{"formula": "Hg2Cd2S3Te", "sg": "R3m", "xc": "PET-OMat-S (machine-learned potential)", "unit cell volume (hexagonal axes) [Å³]": 692.2, "number of atoms in the cell": 24}
{"formula": "HfS2O6", "sg": "P-3m1", "xc": "DFT (LDA)", "cell volume [Å³]": 125.8, "number of atoms in the cell": 9}
{"formula": "CoAsS (cobalt arsenide sulfide)", "sg": "P2/m, No. 10", "xc": "DFT (r2SCAN)", "conventional cell volume [Å³]": 89.34, "number of atoms in the cell": 6}
{"formula": "BiYK₂S₄", "sg": "P2/m, No. 10", "xc": "mBEEF", "volume of the unit cell [Å³]": 215.3, "number of formula units Z": 1}